{"compound": "GaTaNi₂", "space_group": "Fm-3m", "method": "r²SCAN", "high-frequency edge of the phonon DOS [1/cm]": 224, "average phonon wavenumber [1/cm]": 147, "Debye temperature from the mean phonon frequency [K]": 281, "maximum phonon gap [1/cm]": 12, "energy of zero-point lattice vibrations [meV/atom]": 27.3, "specific heat cv at 298 K [J/(g K)]": 0.259}
{"compound": "TiV2O6", "space_group": "Cm", "method": "r²SCAN+U", "high-frequency edge of the phonon DOS [1/cm]": 912, "maximum ωLO(Γ) [1/cm]": 902, "average phonon wavenumber [1/cm]": 405, "Debye temperature from the mean phonon frequency [K]": 777, "maximum phonon gap [1/cm]": 8, "energy of zero-point lattice vibrations [meV/atom]": 75.3}
{"compound": "HgO", "space_group": "P3221", "method": "r²SCAN+rVV10", "high-frequency edge of the phonon DOS [1/cm]": 641, "maximum ωLO(Γ) [1/cm]": 641, "average phonon wavenumber [1/cm]": 235, "Debye temperature from the mean phonon frequency [K]": 452, "maximum phonon gap [1/cm]": 164, "energy of zero-point lattice vibrations [meV/atom]": 43.8}
{"compound": "CuCoCrO4", "space_group": "P4122", "method": "r²SCAN+U", "remark": "may be too low, without LO-TO splitting", "high-frequency edge of the phonon DOS [1/cm]": 667}
{"compound": "Cu₂BaAs₂", "space_group": "I4/mmm", "method": "r²SCAN", "high-frequency edge of the phonon DOS [1/cm]": 199, "average phonon wavenumber [1/cm]": 121, "Debye temperature from the mean phonon frequency [K]": 233, "maximum phonon gap [1/cm]": 18, "energy of zero-point lattice vibrations [meV/atom]": 22.6, "specific heat cv at 298 K [J/(g K)]": 0.291}
{"compound": "NiSi₂", "space_group": "Cmce", "method": "r²SCAN", "high-frequency edge of the phonon DOS [1/cm]": 416, "average phonon wavenumber [1/cm]": 268, "Debye temperature from the mean phonon frequency [K]": 514, "maximum phonon gap [1/cm]": 0, "energy of zero-point lattice vibrations [meV/atom]": 49.8, "specific heat cv at 298 K [J/(g K)]": 0.562}
{"compound": "monoclinic GeP", "method": "r²SCAN+rVV10", "high-frequency edge of the phonon DOS [1/cm]": 386, "maximum ωLO(Γ) [1/cm]": 384, "average phonon wavenumber [1/cm]": 241, "Debye temperature from the mean phonon frequency [K]": 462, "maximum phonon gap [1/cm]": 31, "energy of zero-point lattice vibrations [meV/atom]": 44.8}
{"compound": "TbAl", "space_group": "Pbcm", "method": "r²SCAN", "high-frequency edge of the phonon DOS [1/cm]": 342, "average phonon wavenumber [1/cm]": 162, "Debye temperature from the mean phonon frequency [K]": 311, "maximum phonon gap [1/cm]": 39, "energy of zero-point lattice vibrations [meV/atom]": 30.2, "specific heat cv at 298 K [J/(g K)]": 0.252}